Simulation summary

When W3Mn20C6 [R-3m] is calculated with DFT (r2SCAN), the volume is 11 Å3/atom.

When La3BiO7 [Cmcm] is calculated with hybrid DFT (HSE06), the volume is 16 Å3/atom.

We ran DFT (r2SCAN) on Sr2ZnGe2O7 [P-42_1m] and found that its D_calc is 4.67 g cm⁻³ and its cohesive energy of the solid is 5.12 eV atom⁻¹.

When Mg7Ga5 [C2/m] is calculated with DFT (r2SCAN), the real part of the dielectric function at 633 nm is -37 and the imaginary part of the dielectric function at 633 nm is 21.

When Al2Ga4P5As [P1] is calculated with DFT (PBEsol), the total (electronic + ionic) dielectric constant is 12.

When Na2HgO2(001) covered by PtSi(011) is calculated with r2SCAN+rVV10 (remark: this method failed a lab check: work of separation), the ideal work of separation (W_sep) is 1.95 J/m2.

We ran DFT (r2SCAN) on TaVPd4 [Pmmm] and found that its ρλ along the worst axis is 27.4 ×10⁻¹⁶ Ω m².

We ran r2SCAN+rVV10 on glassy 14.9Nb2O5·18.4PbO·66.7TeO2 (remark: a learned potential made the glass) and found that its minimum thermal conductivity at 300 K (Cahill-Pohl model) is 0.58 W m-1 K-1, its high-temperature minimum thermal conductivity (Cahill model) is 0.60 W m-1 K-1, its longitudinal wave velocity is 3.22 km/s and its vT is 1.82 km/s.

We ran DFT (r2SCAN) on BaLaRh4 [F-43m] and found that its σ_abs/V for a small spherical nanoparticle in water at λ = 400–700 nm is 15 μm²/μm³ and its σ_abs/V for a small spherical nanoparticle in water at λ = 700–1350 nm is 4.0 μm²/μm³.

When BaRhTeO6 [P312] is calculated with DFT (PBEsol), the minimum optical phonon frequency ω_min at the Γ point (imaginary modes negative) is 90.10 cm-1.

When Sn2Te [P63/mmc] is calculated with PET-OMat-S (machine-learned potential), the volume is 31 Å3/atom.

We ran DFT (r2SCAN) on CaMgAg [C2/m] and found that its formation enthalpy is -0.2 eV atom⁻¹.